First-principles data

- CuPS3 (space group P4_2/mnm, tetragonal), at 600 K: DFT-r2SCAN lattice thermal conductivity (a) 1.4 W/(m K), lattice thermal conductivity (b) 1.4 W/(m K), lattice thermal conductivity (c) 1.7 W/(m K)
- CaAsP (space group Pm, monoclinic), at 600 K: DFT-r2SCAN lattice thermal conductivity 2.1 W/(m K), isotopically pure lattice thermal conductivity 2.1 W/(m K), lattice thermal conductivity in 100 nm grains 1.7 W/(m K), lattice thermal diffusivity 1.1 mm²/s, isochoric heat capacity 1.87 MJ/(m³ K), heat capacity weighted anharmonic linewidth percent of frequency 3.8
- gittinsite (ZrCaSi2O7), at 600 K: DFT-r2SCAN lattice thermal conductivity (a) 2.2 W/(m K), lattice thermal conductivity (b) 1.6 W/(m K), lattice thermal conductivity (c) 2.3 W/(m K)
- ZnAgPS4 (space group I-4, tetragonal), at 300 K: DFT-r2SCAN lattice thermal conductivity (a) 1.8 W/(m K), lattice thermal conductivity (b) 1.8 W/(m K), lattice thermal conductivity (c) 1.9 W/(m K)